DFT results

Formula  Space group  Case  Method  Remark  Result
orthorhombic Tb$_{5}$GeSi$_{2}$  Cmcm, orthorhombic  -  r2SCAN meta-GGA  -  mass per unit volume 7.65 g/cm³; decomposition energy ΔE$_{d}$ (compound minus competing phases) 0 meV/atom; electronic DOS g(E$_{F}$) 0.49 per eV per atom
monoclinic ordered Hf$_{1.5}$Zr$_{1.5}$Pt$_{2}$Ni  Pm, monoclinic  1 + 1 superlattice  r2SCAN meta-GGA  -  mass per unit volume 13.07 g/cm³; average nearest-neighbor distance ⟨d$_{NN}$⟩ 2.725 Å; a-axis length 5.382 Å; b-axis lattice constant 4.253 Å; unit-cell parameter c 9.546 Å; cell angle beta (conventional cell) 96.84 degrees
Ti3Ru  P4/mmm  -  r2SCAN meta-GGA  -  mass per unit volume 6.436 g/cm³; average nearest-neighbor distance ⟨d$_{NN}$⟩ 2.694 Å; a-axis length 3.064 Å; unit-cell parameter c 6.724 Å; Ti-site bond distance averaged over the first neighbor shell 2.908 Å
monoclinic ordered AgInTe$_{1.5}$Se$_{0.5}$  C2, monoclinic  -  r2SCAN meta-GGA  -  mass per unit volume 5.79 g/cm³; decomposition energy ΔE$_{d}$ (compound minus competing phases) 6 meV/atom; E$_{coh}$ 2.89 eV per atom
hexagonal Ti$_{6}$Sn$_{2}$Si (titanium tin silicide)  P-62m, hexagonal  -  r2SCAN meta-GGA  -  mass per unit volume 5.70 g/cm³; decomposition energy ΔE$_{d}$ (compound minus competing phases) 3 meV/atom; E$_{coh}$ 4.85 eV per atom; electronic DOS g(E$_{F}$) 0.50 per eV per atom
tetragonal V-Mn-Al compound V$_{2}$Mn$_{3}$Al  P4/mmm, tetragonal  -  r2SCAN meta-GGA  doubtful  mass per unit volume 5.894 g/cm³; average nearest-neighbor distance ⟨d$_{NN}$⟩ 2.593 Å; a-axis length 3.063 Å; unit-cell parameter c 8.822 Å; ⟨d$_{NN}$⟩ (Mn site, 14-fold coordination) 2.791 Å
TaSi  Cm  -  r2SCAN meta-GGA  -  mass per unit volume 11.33 g/cm³; decomposition energy ΔE$_{d}$ (compound minus competing phases) 105 meV/atom; E$_{coh}$ 6.79 eV per atom; electronic DOS g(E$_{F}$) 0.41 per eV per atom